| formula | space group | system | method | remark | result |
|---|---|---|---|---|---|
| Hf3Cu2In3 | P-62m, hexagonal | - | r²SCAN | - | shear modulus μ 56.8 GPa; elastic modulus (E) 147 GPa; Poisson ratio (ν) 0.29; volumetric mass density 11 g/cm^3; bulk modulus 117 GPa; universal anisotropy 1.1 |
| Y2Zr5O13 | R3, rhombohedral | - | r²SCAN | - | average volume per atom 12.1 Å^3/atom |
| V3GeC2 | P63/mmc, hexagonal | - | PBEsol+DMFT at 600 K with a fixed double counting, paramagnetic | - | energy gap from paramagnetic DMFT 0.0 eV; DFT+DMFT mass enhancement factor 1.24; coefficient of the T-linear electronic heat capacity per formula unit in DMFT 14.8 mJ/(mol K²); highest DMFT-calculated instantaneous local moment along the quantization axis 1.80 μB; maximum persistent local magnetic moment along one axis in the paramagnetic state (DMFT) 0.24 μB |
| ZrPt2Cu | P4/mmm, tetragonal | - | r²SCAN | - | magnetic moment 0.00 μB/atom |
| Hf3FeCo2N | F-43m | - | r²SCAN | - | ΔEf -0.73 eV per atom |
| Y4Cu2In5 | P2/m | - | r²SCAN | - | elastic modulus c46 2.5 GPa |
| Sr2InGaO5 | Cmc21 | at 300 K | r²SCAN | - | median heat-carrier MFP 25 nm; median group speed of heat-conducting phonon modes 2.7 km s⁻¹; median τ of heat-carrying phonons 8.0 ps |
| MnAs4 | C2/m, monoclinic | - | r²SCAN | - | Mn 3d partial density of states at the Fermi level per eV per Mn atom 0.51; As 4s partial density of states at the Fermi level per eV per As atom 0.035; As 4p partial density of states at the Fermi level per eV per As atom 0.25 |
| Ba3Cd2Sb4 | C2/m, monoclinic | electron transport | HSE06 + SOC | - | maximum S²σ/τ at 300 K 3.0 ×10¹⁰ W/(m K² s); maximum S²σ/τ at 600 K 7.3 ×10¹⁰ W/(m K² s); maximum S²σ/τ at 900 K 11 ×10¹⁰ W/(m K² s) |
| Nb6V2W | P-1, triclinic | - | r²SCAN | - | bulk resistivity times mean free path along the axis where the product is largest 13.8 ×10⁻¹⁶ Ω m² |
| CH3NdO7S | P43, tetragonal | - | r2SCAN+rVV10 | - | electron density-of-states effective mass 7.3 m_e; Nc at 300 K 4.9e+20 per cm³; energy difference between the first and second conduction bands 0.02 eV; mh* 4.1 m_e; effective hole mass for density of states calculations 3.6 m_e; effective valence band density of states (300 K) 1.7e+20 per cm³ |
| YScAu4 | C2/m | - | vdW-DF-cx | - | density of states N(E) averaged over approximately EF ± 0.2 eV 0.362 states/eV per atom |
| NaLi2CrF6 | R3 | - | r2SCAN+U | - | mh* (ab plane) 27 m_e; hole effective mass along the c axis 16 m_e |
| P-3m1 SiTe2 (10-10)/Fm-3m KH (100) interface | - | - | r2SCAN+rVV10 | this method failed a lab check: work of separation | work per unit area to separate the interface into two free surfaces 0.141 J m-2 |
| La8Mg3 | C2/m, monoclinic | - | r²SCAN | - | number of electrons in occupied 5d states per La atom 2.5; barycentre of the filled part of the La 5d band referenced to the Fermi energy -0.98 eV; number of electrons in occupied 4f states per La atom 0.1; barycentre of the filled part of the La 4f band referenced to the Fermi energy -0.62 eV |
| Ti5Ru3 | P4/mmm, tetragonal | - | HSE06 | - | elastic stiffness constant C33 339.9 GPa; elastic stiffness constant C44 92.09 GPa; Poisson's ratio from the Hill-averaged bulk and shear moduli 0.271; polycrystalline longitudinal sound velocity 6.700 km s⁻¹; speed of sound (shear waves, polycrystal) 3.757 km s⁻¹; Debye characteristic temperature from elastic data 507.0 K |
| Ga6PAs5 | C222 | - | GFN1-xTB (tight binding) | without LO-TO splitting | top zone-centre optical mode 301 cm-1 |
| CsNa2LaCl6 | R3, rhombohedral | - | r2SCAN+rVV10 | - | average volume per atom 29.6 Å^3/atom |
| Y2RhB6 | Pbam, orthorhombic | - | r²SCAN | - | average volume per atom 10.8 Å^3/atom |
| Zr2SnPtTe8 | P3m1 | - | r2SCAN+D3(BJ) | - | minimum optical phonon frequency ω_min at the Γ point (imaginary modes negative) 15.19 cm-1 |
| ScInCdSe3 | Cmcm | - | MACE-MPA-0 (machine-learned potential) | - | minimum optical phonon frequency ω_min at the Γ point (imaginary modes negative) -33.82 cm-1 |
| Rb2HgF4 | Cmce | - | DD-r2SCANH with spin-orbit coupling | - | Eg^dir − Eg (DD-r2SCANH) 0.00 eV |
| TiSSe | I212121, orthorhombic | +2% strain along [010], no Poisson relaxation | GFN1-xTB (tight binding) | doubtful: it relaxed to a cell whose proportions differ from the given one's by over 8% | calculated electronic band gap 0.94 eV |
| CsAu3Pb4 | P4/mmm, tetragonal | - | r²SCAN | - | volumetric mass density 10.91 g/cm^3; ΔE vs. competing phases 40 meV atom⁻¹; cohesion energy 2.95 eV per atom; electronic density of states at the Fermi level N(EF) 0.37 per eV per atom |